Calculated properties

compound	symmetry	case	functional	remark	result
ZB gallium monoarsenide	-	zinc–beryllium defect pair (ZnGa–BeGa)	HSE	-	pairing energy ((Be_Ga–Zn_Ga) (q = -2) from Be_Ga (q = -1) + Zn_Ga (q = -1), positive if bound) -0.29 eV
ZrAuTl	P63/mmc	-	r²SCAN	-	density 12.92 g/cc; decomposition energy (negative if stable) 116 meV atom⁻¹; energy of cohesion 4.02 eV/atom; total DOS at the Fermi energy 0.30 per eV per atom
C3H14FGe2InN2O7	P-1	-	r²SCAN+rVV10	-	Vzz at the In nucleus 5.30 ×10²¹ V/m²; ηQ(In) 0.69; magnitude of the In quadrupole coupling constant 98.9 MHz; frequency of the uppermost In NQR line 15.8 MHz; Vzz at the F nucleus 14.6 ×10²¹ V/m²; ηQ(F) 0.03
Sr2CdO3	P-3m1	-	HSE	-	calculated smallest direct band-gap energy Eg,dir 3.85 eV
Ti6C5O	C2/m	(010) slab, film thickness 13.6 Å	MACE-MPA-0 (machine-learned potential)	-	surface energy 3.94 J/m²
Sn3PbSi	R3m	keeping the Sn3GeSi lattice	r²SCAN	without LO-TO splitting	highest Γ-point phonon frequency 364 1/cm
YBi2InO6	P21/c	-	r²SCAN	-	elastic tensor component C46 -3.8 GPa
Cd2HfSnO6	R3	-3% (0001) biaxial strain	r²SCAN	-	total energy per atom referenced to zero strain 25.00 meV atom⁻¹; average of the two in-plane principal stresses (tension taken as positive) -10.75 GPa
Ni2PdAl	P4/mmm	keeping the PdPt2Al lattice	WC	-	density of states N(E) averaged over approximately EF ± 0.2 eV 1.008 states/eV per atom; average vF 2.295 10⁵ m/s; spin polarisation near the Fermi level -58.07 %; highest spin magnetic moment among all atomic sites 0.330 μ_B
Ta2RhPt	P4/mmm	-	r²SCAN	-	modulus of rigidity (G) 112 GPa; tensile modulus 293 GPa; Poisson coefficient 0.31; density 17.3 g/cc; bulk modulus under hydrostatic loading 263 GPa; universal elastic anisotropy index 1.6
SrPd7ClF15	R3	-	r²SCAN	-	heat of formation -1.68 eV/atom
Nb8In	I4/mmm	-	HSE	-	heat of formation -0.02 eV/atom
RbSr2NpO6	P2_1/c	-	HSE	-	calculated smallest direct band-gap energy Eg,dir 3.22 eV; calculated fundamental gap including spin–orbit effects 2.80 eV; calculated direct gap Eg,dir with spin-orbit coupling included 2.82 eV
PaO(OH)Se	P2_1/m	-	r²SCAN + spin-orbit coupling	-	band gap Eg including spin-orbit coupling (r2SCAN) 0.30 eV
C9H6O7Sr	P-1	free holes	r²SCAN + spin-orbit coupling	The holes are so heavy that they may hop rather than move in bands, which the calculation assumes	Seebeck coefficient at room temperature and a carrier concentration of 1e+18 cm⁻³ 686 μV K⁻¹; Seebeck coefficient at room temperature and a carrier concentration of 1e+19 cm⁻³ 487 μV K⁻¹; Seebeck coefficient at room temperature and a carrier concentration of 1e+20 cm⁻³ 291 μV K⁻¹; Seebeck coefficient at room temperature and a carrier concentration of 1e+21 cm⁻³ 107 μV K⁻¹
Bi(0001) on top of MgF2(110)	-	-	r²SCAN+rVV10	this method failed a lab check: a work of adhesion's change between two substrates	interface separation energy 0.260 J/m²; adhesion energy Wad (capped at twice the metal's surface energy) 0.265 J/m²; wetting angle 98.6 deg
Ca6ZnAl	I4/mmm	(100) slab, film thickness 10.5 Å	r²SCAN	-	surface energy 0.57 J/m²
Im-3m W(111) on P63mc ZnS(0001)A [4H polytype]	-	-	r²SCAN+rVV10	this method failed a lab check: work of separation	work of separation per unit area 2.08 J/m²
Ca4RhN	C2/c	-	r²SCAN	-	reflection dip wavelength λ_dip 390 nm; reflectance R(λ_dip) 30 %
Cs2RbGaSb2	Ibam	-	r²SCAN+rVV10	-	mean atoms-in-molecules (AIM) charge on Cs 0.69 e; mean atoms-in-molecules (AIM) charge on Rb 0.69 e; mean atoms-in-molecules (AIM) charge on Ga 0.27 e; mean atoms-in-molecules (AIM) charge on Sb -1.18 e
KZnSb	P63/mmc	-	HISS	-	HISS-predicted energy gap 1.64 eV; calculated HISS minimum direct gap minus fundamental gap 0.00 eV
Na4Pd2O	I4/mmm	(001) surface	r²SCAN	-	surface energy 0.42 J/m²
Mg3B2I12	P-3	-	r²SCAN	-	density 3.97 g/cc; decomposition energy (negative if stable) 1 meV atom⁻¹; energy of cohesion 2.61 eV/atom
ScCuSe2	P-3m1	-	GGA-PBEsol	-	mean atomic volume 18.5 Å³ per atom